* La₂Cu₂Ga (Immm): r2SCAN meta-GGA 300 K resistivity of 8-nm-wide square nanowires from r2SCAN, corrected for spin-orbit interaction where applicable 137.6 μΩ·cm, r2SCAN Drude scattering time τ of electrons at 300 K, including any SOC correction 2.1 fs, Ziman resistivity ρ_e-ph at T = 77 K (r²SCAN plus SOC correction, if any) 39.50 μΩ·cm, ħω_p (r2SCAN, incl. any SOC correction) 3.75 eV, temperature coefficient of the phonon-limited resistivity at 300 K (r2SCAN, with any spin-orbit correction) 0.338 % per K, ratio of the largest to the smallest principal resistivity 1.67
* CoNi₂Ga₆ (P3̄m1), (101̄0) surface, 13.8 Å thick layer: HSE06 hybrid DFT calculated VBM–CBM gap 0.00 eV
* CoAg₂Cu (P4/mmm), using the CoPt₂Cu cell parameters: DFT (PBEsol) transverse elastic wave velocity in the polycrystal 2.331 km s⁻¹, elastic Debye temperature θ_D 331.6 K
* SnSi2 (P3m1): r²SCAN0 calculated E_g (direct) 1.526 eV
* Ca2MgPd4Si3 (P-4m2): r2SCAN meta-GGA real permittivity ε′ at 633 nm -10, optical dielectric constant (imaginary part, 633 nm) 11
* TlSmP₂Se₆ (P2₁): r²SCAN+rVV10 K_0 29 GPa
* AgMg₂AlTe₄ (I4̄2m): r²SCAN+rVV10 C11 55.7 GPa, C12 37.2 GPa, C13 37.6 GPa, C33 54.0 GPa, C44 19.8 GPa, C66 20.7 GPa
* RbBe2(BO3)F2 (R32), electrons: r²SCAN with spin–orbit coupling Seebeck coefficient (1e+18 cm⁻³ doping, 900 K) -560 uV/K, Seebeck coefficient (1e+19 cm⁻³ doping, 900 K) -363 uV/K, Seebeck coefficient (1e+20 cm⁻³ doping, 900 K) -177 uV/K